Calculated properties

CuPt2S4 (P2/m) by r²SCAN + SOC (remark: The undoped crystal's own electrons and holes change the coefficient by 10 μV/K or more up to 10¹⁹ per cm³ at 600 K and up to 10²⁰ at 900 K, and the second set's often at heavier doping and lower temperature too. Those values, of which some even have their sign reversed, hang on the gap, and on giving electrons and holes the same relaxation time. r2SCAN usually makes a gap too narrow. HSE06 gives these bands a gap of 0.98 eV) => undoped conductivity over relaxation time (third, 300 K) 0.0016 ×10¹⁸ per Ω m s, undoped conductivity over relaxation time (third, 600 K) 0.16 ×10¹⁸ per Ω m s, undoped conductivity over relaxation time (third, 900 K) 1.0 ×10¹⁸ per Ω m s
BiTeSe (C2/m, No. 12) by r²SCAN + SOC (remark: The undoped crystal's own electrons and holes change the coefficient by 10 μV/K or more up to 10¹⁹ per cm³ at 300 K, up to 10²⁰ at 600 K and up to 10²⁰ at 900 K, and the second set's often at heavier doping and lower temperature too. Those values, of which some even have their sign reversed, hang on the gap, and on giving electrons and holes the same relaxation time. r2SCAN usually makes a gap too narrow. HSE06 gives these bands a gap of 0.04 eV) => undoped conductivity over relaxation time (third, 300 K) 0.23 ×10¹⁸ per Ω m s, undoped conductivity over relaxation time (third, 600 K) 1.7 ×10¹⁸ per Ω m s, undoped conductivity over relaxation time (third, 900 K) 4.6 ×10¹⁸ per Ω m s
SrP2 (P21/c) by r²SCAN + SOC (remark: The undoped crystal's own electrons and holes change the coefficient by 10 μV/K or more up to 10¹⁸ per cm³ at 900 K, and the second set's often at heavier doping and lower temperature too. Those values hang on the gap, and on giving electrons and holes the same relaxation time. r2SCAN usually makes a gap too narrow. HSE06 gives these bands a gap of 1.44 eV) => undoped conductivity over relaxation time (best conducting, 600 K) 0.00035 ×10¹⁸ per Ω m s, undoped conductivity over relaxation time (best conducting, 900 K) 0.017 ×10¹⁸ per Ω m s, undoped conductivity over relaxation time (second, 600 K) 0.00017 ×10¹⁸ per Ω m s, undoped conductivity over relaxation time (second, 900 K) 0.0090 ×10¹⁸ per Ω m s, undoped conductivity over relaxation time (third, 600 K) 0.00013 ×10¹⁸ per Ω m s, undoped conductivity over relaxation time (third, 900 K) 0.0075 ×10¹⁸ per Ω m s
CdP2 (Pna21) by r²SCAN + SOC => undoped conductivity over relaxation time (900 K) 0.00051 ×10¹⁸ per Ω m s
Sn₄CaTe₅ (I4/mmm, No. 139) by HSE06 + SOC => undoped conductivity over relaxation time (300 K) 0.0047 ×10¹⁸ per Ω m s, undoped conductivity over relaxation time (600 K) 0.28 ×10¹⁸ per Ω m s, undoped conductivity over relaxation time (900 K) 1.5 ×10¹⁸ per Ω m s
In₆Se₇ (P2₁/m, No. 11) by r²SCAN + SOC (remark: The undoped crystal's own electrons and holes change the coefficient by 10 μV/K or more up to 10¹⁹ per cm³ at 300 K, up to 10¹⁹ at 600 K and up to 10²⁰ at 900 K, and the second set's often at heavier doping and lower temperature too. Those values, of which some even have their sign reversed, hang on the gap, and on giving electrons and holes the same relaxation time. r2SCAN usually makes a gap too narrow. HSE06 gives these bands a gap of 0.30 eV) => undoped conductivity over relaxation time (300 K) 0.23 ×10¹⁸ per Ω m s, undoped conductivity over relaxation time (600 K) 1.1 ×10¹⁸ per Ω m s, undoped conductivity over relaxation time (900 K) 2.6 ×10¹⁸ per Ω m s
RbYTe2 (P63/mmc) by HSE06 + SOC => undoped conductivity over relaxation time (a, 900 K) 0.00028 ×10¹⁸ per Ω m s
RhTeCl (C2/m, No. 12) by HSE06 + SOC => undoped conductivity over relaxation time (900 K) 0.00086 ×10¹⁸ per Ω m s
BiGeTe₃ (P3̄1m, No. 162) by HSE06 + SOC => undoped conductivity over relaxation time (a, 300 K) 0.091 ×10¹⁸ per Ω m s, undoped conductivity over relaxation time (a, 600 K) 0.66 ×10¹⁸ per Ω m s, undoped conductivity over relaxation time (a, 900 K) 1.8 ×10¹⁸ per Ω m s, undoped conductivity over relaxation time (c, 300 K) 0.040 ×10¹⁸ per Ω m s, undoped conductivity over relaxation time (c, 600 K) 0.25 ×10¹⁸ per Ω m s, undoped conductivity over relaxation time (c, 900 K) 0.75 ×10¹⁸ per Ω m s
Ga₄ZnAs₄S (R3m, No. 160) by HSE06 + SOC => undoped conductivity over relaxation time (a, 900 K) 0.0010 ×10¹⁸ per Ω m s, undoped conductivity over relaxation time (c, 900 K) 0.00057 ×10¹⁸ per Ω m s
IrSbP (P2₁/c, No. 14) by HSE06 + SOC => undoped conductivity over relaxation time (best conducting, 900 K) 0.0054 ×10¹⁸ per Ω m s, undoped conductivity over relaxation time (second, 900 K) 0.0028 ×10¹⁸ per Ω m s, undoped conductivity over relaxation time (third, 900 K) 0.0021 ×10¹⁸ per Ω m s
NbCu₂KS₄ (Ama2, No. 40) by r²SCAN + SOC => undoped conductivity over relaxation time (a, 900 K) 0.00014 ×10¹⁸ per Ω m s, undoped conductivity over relaxation time (b, 900 K) 8.3e-06 ×10¹⁸ per Ω m s, undoped conductivity over relaxation time (c, 900 K) 7.9e-05 ×10¹⁸ per Ω m s
ordered GeSe₀.₂₅S₀.₇₅ (P1̄, No. 2) by HSE06 + SOC => undoped conductivity over relaxation time (best conducting, 900 K) 0.0011 ×10¹⁸ per Ω m s, undoped conductivity over relaxation time (second, 900 K) 0.00070 ×10¹⁸ per Ω m s, undoped conductivity over relaxation time (third, 900 K) 0.00054 ×10¹⁸ per Ω m s
ScAgTe₂ (P3̄m1, No. 164) by r²SCAN + SOC (remark: The undoped crystal's own electrons and holes change the coefficient by 10 μV/K or more up to 10¹⁸ per cm³ at 300 K, up to 10¹⁹ at 600 K and up to 10²⁰ at 900 K, and the second set's often at heavier doping and lower temperature too. Those values hang on the gap, and on giving electrons and holes the same relaxation time. r2SCAN usually makes a gap too narrow. HSE06 gives these bands a gap of 0.52 eV) => undoped conductivity over relaxation time (a, 300 K) 0.13 ×10¹⁸ per Ω m s, undoped conductivity over relaxation time (a, 600 K) 1.4 ×10¹⁸ per Ω m s, undoped conductivity over relaxation time (a, 900 K) 3.9 ×10¹⁸ per Ω m s, undoped conductivity over relaxation time (c, 300 K) 0.042 ×10¹⁸ per Ω m s, undoped conductivity over relaxation time (c, 600 K) 0.44 ×10¹⁸ per Ω m s, undoped conductivity over relaxation time (c, 900 K) 1.3 ×10¹⁸ per Ω m s
ordered Hg₀.₂Cd₀.₈Se (R3m, No. 160) by HSE06 + SOC => undoped conductivity over relaxation time (a, 600 K) 0.00080 ×10¹⁸ per Ω m s, undoped conductivity over relaxation time (a, 900 K) 0.023 ×10¹⁸ per Ω m s, undoped conductivity over relaxation time (c, 600 K) 0.00061 ×10¹⁸ per Ω m s, undoped conductivity over relaxation time (c, 900 K) 0.018 ×10¹⁸ per Ω m s
B-V₂O₅ (C2/c, No. 15) by r²SCAN + SOC => undoped conductivity over relaxation time (best conducting, 900 K) 0.0011 ×10¹⁸ per Ω m s, undoped conductivity over relaxation time (second, 900 K) 0.00056 ×10¹⁸ per Ω m s, undoped conductivity over relaxation time (third, 900 K) 0.00016 ×10¹⁸ per Ω m s